Simulation summary

| Crystal | Method | Remark | Result |
|---|---|---|---|
| F-43m GaP(100) on Pnma Sb2Se3(100) | r2SCAN+rVV10 with HSE06 band edges | - | VBO (GaP relative to Sb2Se3) -0.41 eV; CBO (GaP relative to Sb2Se3) 0.46 eV |
| Amm2 KNbO3(010)/P21/c LaTaO4(100) stack | r2SCAN+rVV10 with HSE06 band edges | - | VBO (KNbO3 relative to LaTaO4) -0.795 eV; CBO (KNbO3 relative to LaTaO4) -2.50 eV |
| Pnnm Bi2O2S(011) on P4/nmm LaCuOSe(102) | r2SCAN+rVV10 with HSE06 band edges | - | VBO (Bi2O2S relative to LaCuOSe) -0.860 eV; CBO (Bi2O2S relative to LaCuOSe) -2.15 eV |
| Pbam PbZrO3(001)/C2/m Ga2O3(100) stack | r2SCAN+rVV10 with HSE06 band edges | - | VBO (PbZrO3 relative to Ga2O3) 1.26 eV; CBO (PbZrO3 relative to Ga2O3) 0.628 eV |
| P-3m1 MgI2(0001) on Fm-3m Mg2Sn(111) | r2SCAN+rVV10 with HSE06 band edges | - | VBO (MgI2 relative to Mg2Sn) -3.84 eV; CBO (MgI2 relative to Mg2Sn) 0.257 eV |
| Fm-3m GeTe(110)/F-43m TiCoSb(110) stack | r2SCAN+rVV10 with HSE06 band edges | - | VBO (GeTe relative to TiCoSb) 0.79 eV; CBO (GeTe relative to TiCoSb) -0.33 eV |
| R-3m RbDyO2(10-14)/I-42d SiO2(110) stack | r2SCAN+rVV10 with HSE06 band edges | 4f levels left out | VBO (RbDyO2 relative to SiO2) 3.56 eV; CBO (RbDyO2 relative to SiO2) 0.77 eV |
| F-43m BeTe(100) on F-43m GaAs(100), fit 2 | r2SCAN+rVV10 | - | VBO (BeTe relative to GaAs) 0.12 eV |